DFT results

crystal	symmetry	system	functional	remark	result
HgAg₂SiS₄	I4̄2m	hole self-trapping	r²SCAN	no self-trapped carrier was found	EST 0.00 eV
Zr3Sn2Se8	C2/m	Pr on Sn's site, in the growth that favours it most	r2SCAN+rVV10 with HSE06 band edges	-	defect formation energy at mid-gap -0.01 eV
Cu₃RhNi₄	P2/c	-	r²SCAN	-	Rh magnetic moment 0.50 Bohr magnetons
MnSr₃As₃	Pnma	at 600 K	r2SCAN+rVV10	-	percentage ratio of third-order to harmonic forces under classical thermal sampling 29; four-phonon scattering as a percentage of all scattering of heat-carrying phonons 14; percentage contribution of tunneling to thermal conductivity 26
chalcopyrite Ga₀.₅Al₀.₅P	-	-	r2SCAN + spin-orbit coupling	-	intrinsic conductivity normalised by the relaxation time τ at 900 K 0.00010 ×10¹⁸ per Ω m s
RuRbF₅	C2/c	-	r²SCAN	-	computed energy band gap 0.72 eV
SbOF3	P-1	at 300 K	r2SCAN+rVV10	-	percentage ratio of third-order to harmonic forces under classical thermal sampling 15; four-phonon scattering as a percentage of all scattering of heat-carrying phonons 27; percentage contribution of tunneling to thermal conductivity 17
V₃Te	Pm3̄n	-	r²SCAN	-	average DOS within approximately ±0.4 eV of the Fermi level 0.611 states/eV per atom